Calculations on LiMgCd3InO6 (#15) with DFT (r2SCAN) yield a theoretical density of 6.86 g cm⁻³, a decomposition energy (negative if stable) of 40 meV atom⁻¹ and an atomization energy per atom of 3.88 eV/atom.
With mTASK, we obtain for SrPbCl6 (#166) (remark: doubtful) a harmonic mean of the directional hole effective masses of 0.847 m0.
Calculations on tetragonal La2Pd2O5 (100) deposited on orthorhombic AlInN2 (110) [wurtzite (10-10)] with r2SCAN+rVV10 with HSE06 band edges yield a ΔEv (La2Pd2O5 relative to AlInN2) of -0.42 eV and a ΔEc (La2Pd2O5 relative to AlInN2) of -0.08 eV.
Calculations on Au2In3 (#194) with DFT (r2SCAN) yield a C11 of 91.5 GPa, a C12 of 66.4 GPa, a C13 of 63.2 GPa, a C33 of 131 GPa and a C44 of 27.3 GPa.